r2SCAN+SOC gives rhodium(III) oxide(II) (remark: The undoped crystal's own electrons and holes change the coefficient by 10 μV/K or more up to 10¹⁸ per cm³ at 600 K and up to 10¹⁹ at 900 K, and the second set's often at heavier doping and lower temperature too. Those values, of which some even have their sign reversed, hang on the gap, and on giving electrons and holes the same relaxation time. r2SCAN usually makes a gap too narrow. HSE06 gives these bands a gap of 2.53 eV) an a-axis Seebeck coefficient αa (undoped, T = 600 K) of -719 μV K⁻¹, an a-axis Seebeck coefficient αa (undoped, T = 900 K) of -532 μV K⁻¹, a Seebeck coefficient Sb of the undoped material at 600 K of -363 μV K⁻¹, a Seebeck coefficient Sb of the undoped material at 900 K of -334 μV K⁻¹, an undoped c-axis Seebeck coefficient at 600 K of -161 μV K⁻¹ and an undoped c-axis Seebeck coefficient at 900 K of -149 μV K⁻¹.
r2SCAN+rVV10 gives I4/mcm Ta2B(101) on P63/mmc Ru(0001) a separation work of 5.31 J m-2, a d_min (film–substrate) of 2.23 Å and a contact potential difference of -1.26 eV.
LDA gives Ti2CrN3 (I4/mmm, #139) (-2.25% isotropic strain within the (001) plane) an average DOS within approximately ±0.2 eV of the Fermi level of 0.483 states/eV per atom, a spin polarization near EF of 14.55 %, a max. atomic spin moment ms of 1.566 μB, an E_strained − E_unstrained of 23.96 meV atom⁻¹ and an average in-plane stress (σxx + σyy)/2 (tensile > 0) of -18.66 GPa.
HSE06 predicts that Cd3Zn2Te4Se (Cm) (at 3 GPa) has a longest Zn–X distance (X = first-shell neighbor) of 2.636 Å and a volumetric strain of -5.785 %.
HSE06 gives the (11-20) surface of Ag2Cu5 (R-3m) (4.0 Å film) (remark: doubtful) an average DOS within approximately ±0.2 eV of the Fermi level of 0.192 states/eV per atom.
r2SCAN+rVV10 gives Y3Ag4AlS8 (C2/m, #12) a second-order elastic constant C44 of 16.5 GPa, a second-order elastic constant C55 of 8.7 GPa, a second-order elastic constant C66 of 38.3 GPa, a second-order elastic constant C15 of 13.4 GPa, a second-order elastic constant C25 of 5.7 GPa and a second-order elastic constant C35 of 17.9 GPa.
r²SCAN gives Ce2RhIr (P21/m) a L* of 80, a CIELAB a* (+ red, − green) of -1, a b* of -1 and a chroma C* of 1.
r²SCAN predicts that Sc2Zn15Ga2 (R-3m, #166) has a plasma energy ħω_p of 4.31 eV, an rms Fermi velocity ⟨v_F²⟩^(1/2) of 6.82 ×10⁵ m/s, a ρ·λ of 19.2 ×10⁻¹⁶ Ω m², a min. plasma freq. of 4.03 eV, a Drude plasma energy (maximum over directions) of 4.82 eV and a ρ × λ (best axis) of 16.7 ×10⁻¹⁶ Ω m².
r²SCAN gives Hf2CuGa2 (C2/m, #12) a plasma energy ħω_p of 3.52 eV, an rms Fermi velocity ⟨v_F²⟩^(1/2) of 4.91 ×10⁵ m/s, a ρ·λ of 20.0 ×10⁻¹⁶ Ω m², a min. plasma freq. of 3.15 eV, a Drude plasma energy (maximum over directions) of 3.99 eV and a ρ × λ (best axis) of 15.4 ×10⁻¹⁶ Ω m².
HSE12s predicts that a Ge substitutional on Si (GeSi) (9-fold site) in LaPd6Si4 (P-6m2, #187) (1 of 12 replaced) has an average DOS within approximately ±0.4 eV of the Fermi level of 0.375 states/eV per atom.
r²SCAN gives TiRhPtZn (F-43m, #216) an absorptive part of the interband relative permittivity at 0.5 eV of 26, an absorptive part of the interband relative permittivity at 0.75 eV of 33, an absorptive part of the interband relative permittivity at 1 eV of 35, an absorptive part of the interband relative permittivity at 1.25 eV of 19, an absorptive part of the interband relative permittivity at 1.5 eV of 13 and an absorptive part of the interband relative permittivity at 2 eV of 17.
HSE06 predicts that C4H12BrP (P63mc) has a computed band gap of 5.70 eV.
SevenNet-0+D3(BJ) (machine-learned potential) predicts that PZT 50/50 (P4/mmm, #123) has a formation energy per atom of -2.41 eV/atom.
r2SCAN+rVV10 with HSE06 band edges predicts that a ZrSiSe(001) contact to Bi2Se3(0001) (remark: this method failed a lab check: a barrier's change between two metals on one substrate) has a p-type SBH of 0.94 eV.
r²SCAN predicts that Ir2ZnIn (Fm-3m, #225) has a L* of 75, a CIELAB a* (+ red, − green) of -3, a b* of 2 and a chroma C* of 3.
r²SCAN gives Sr2Ir2In3Sn (Cm, #8) a plasma energy ħω_p of 3.61 eV, an rms Fermi velocity ⟨v_F²⟩^(1/2) of 5.11 ×10⁵ m/s, a ρ·λ of 20.2 ×10⁻¹⁶ Ω m², a min. plasma freq. of 2.61 eV, a Drude plasma energy (maximum over directions) of 4.19 eV and a ρ × λ (best axis) of 15.3 ×10⁻¹⁶ Ω m².
LDA predicts that Sc5GaN6 (P4/mmm) (remark: doubtful: it includes the strain energy of another functional's geometry) has a formation energy per atom of -2.20 eV/atom.
r²SCAN gives wadeite-type K2TiSi3O9 an electric field gradient Vzz at K of 2.99 ×10²¹ V/m², an asymmetry parameter η of the K EFG tensor of 0.00, a K quadrupolar coupling magnitude of 4.35 MHz, a position of the highest-frequency peak in the potassium NQR spectrum of 2.18 MHz, an electric field gradient Vzz at Ti of -0.91 ×10²¹ V/m² and an asymmetry parameter η of the Ti EFG tensor of 0.00.
r2SCAN+rVV10 shifted to the HSE06 gap predicts that CsRbAu2O2 (Amm2, #38) has a computed absorption onset relative to the band gap of 0.15 eV, a direct contribution to the absorption coefficient at 589 nm of 0.00 per μm and an ideal solar cell efficiency η (thickness L = 0.5 μm, direct absorption) of 11.6 %.
r2SCAN+D3(BJ) predicts that urea phase I (CH4N2O) (at 6 GPa) has a frequency of the lowest Γ-point optical mode (negative values denote imaginary frequencies) of -51.86 cm^-1.
r²SCAN gives MnP-type platinum silicide a Pt 5d partial density of states at the Fermi level per eV per Pt atom of 0.18 and a Si 3p partial density of states at the Fermi level per eV per Si atom of 0.16.
r2SCAN+rVV10 predicts that BiCdO2Cl (P21/m, #11) (at a temperature of 300 K) has a phononic part of the thermal conductivity of 2.5 W/m·K, a κ_lat without phonon-isotope scattering of 2.5 W/m·K, a lattice thermal conductivity of a polycrystal with 100 nm grains of 1.9 W/m·K, a phonon thermal diffusivity of 1.3 mm²/s, an isochoric heat capacity Cv of 1.95 MJ/(m³ K) and a mode-heat-capacity-weighted average anharmonic linewidth as a percentage of frequency of 3.7.
r²SCAN gives V12MoSi3 (Pmmm, #47) a DOS at the Fermi level of 0.89 per eV per atom.
MACE-MPA-0 (machine-learned potential) gives Sc3C2 (P-3m1) (at 5 GPa) (remark: without LO-TO splitting) a highest optical phonon frequency at Γ of 552 cm^-1.